First-principles data

When Mg5Te4S in I-4 (temperature: 900, bands: hse06, carriers: electrons, doping: 19) is calculated with AMSET without the carriers' screening of phonons (r²SCAN's bands fitted to HSE06's, with spin-orbit coupling), the AMSET-calculated electron mobility μ$_{e}$ at 900 K is 38 cm²/Vs, the electron mobility μ$_{e}$ at 900 K along the second-highest-mobility axis (AMSET) is 37 cm²/Vs, the relative contribution of polar optical phonons to electron scattering in the pure crystal at 900 K is 95 %, the polar optical phonon scattering rate of electrons in the pure crystal at 900 K is 174.1 per ps, the μ$_{n}$ from AMSET at 900 K and 10¹⁹ electrons/cm³ is 31 cm²/Vs and the electron conductivity σ$_{n}$ at 900 K (10¹⁹ electrons/cm³, AMSET) is 50 S/cm.
When CsBe$_{2}$(BO$_{3}$)F$_{2}$ in R32 (evaluated at temperature T = 300 K) is calculated with r2SCAN meta-GGA, the third-order force as a percentage of the second-order force for classical thermal displacements is 14, the percentage share of four-phonon interactions in the scattering of heat-conducting phonons is 20 and the percent of lattice heat conduction due to interband phonon tunneling is 7.
When electrons in SrCd2As2 in P-3m1 is calculated with r²SCAN with spin–orbit coupling (remark: The undoped crystal's own electrons and holes change the coefficient by 10 μV/K or more up to 10¹⁸ per cm³ at 900 K, and the second set's often at heavier doping and lower temperature too. Those values hang on the gap, and on giving electrons and holes the same relaxation time. r2SCAN usually makes a gap too narrow. HSE06 gives these bands a gap of 0.84 eV), the thermopower at 600 K for a doping level of 1e+18 cm⁻³ is -374 μV/K, the thermopower at 600 K for a doping level of 1e+19 cm⁻³ is -214 μV/K and the thermopower at 600 K for a doping level of 1e+20 cm⁻³ is -89 μV/K.
When ordered AgIn$_{0.5}$Ga$_{0.5}$Te$_{2}$ in I-4 is calculated with r²SCAN+rVV10, the V$_{zz}$ at the In nucleus is -0.70 ×10²¹ V/m², the (V$_{xx}$ − V$_{yy}$)/V$_{zz}$ at the In site is 0.00, the absolute value of the nuclear quadrupole coupling constant of indium is 13.0 MHz, the highest NQR transition frequency for In is 2.16 MHz, the V$_{zz}$ at the Ga nucleus is 0.168 ×10²¹ V/m² and the (V$_{xx}$ − V$_{yy}$)/V$_{zz}$ at the Ga site is 0.00.
When CsBiIn$_{2}$Br$_{6}$ in R3 is calculated with r²SCAN+rVV10, the V$_{zz}$ at the Cs nucleus is 1.82 ×10²¹ V/m², the (V$_{xx}$ − V$_{yy}$)/V$_{zz}$ at the Cs site is 0.00, the absolute value of the nuclear quadrupole coupling constant of cesium is 0.151 MHz, the highest NQR transition frequency for Cs is 0.032 MHz, the V$_{zz}$ at the Bi nucleus is -0.60 ×10²¹ V/m² and the (V$_{xx}$ − V$_{yy}$)/V$_{zz}$ at the Bi site is 0.00.
We ran r²SCAN with spin–orbit coupling on Sr$_{3}$Al$_{2}$Si$_{2}$ in Immm (remark: The undoped crystal's own electrons and holes change the coefficient by 10 μV/K or more up to 10²¹ per cm³ at 300 K, up to 10²¹ at 600 K and up to 10²¹ at 900 K, and the second set's often at heavier doping and lower temperature too. Those values, of which some even have their sign reversed, hang on the overlap, and on giving electrons and holes the same relaxation time. r2SCAN can close a real gap. HSE06 gives these bands no gap) and found that its 300 K intrinsic carrier concentration is 2.2e+21 per cm³, its 600 K intrinsic carrier concentration is 2.2e+21 per cm³ and its 900 K intrinsic carrier concentration is 2.2e+21 per cm³.
When Hf$_{2}$ZnN in Cmcm is calculated with r2SCAN meta-GGA, the ΔH$_{f}$ is -1.12 eV/atom.
When ThPt$_{2}$ in I4/mmm is calculated with r2SCAN meta-GGA, the ΔH$_{f}$ is -1.33 eV/atom.